Computed values

CaZrF6 [C2/m, No. 12] by GGA-PBEsol -> mean distance from the Zr site to its 6 nearest neighbours 2.010 Å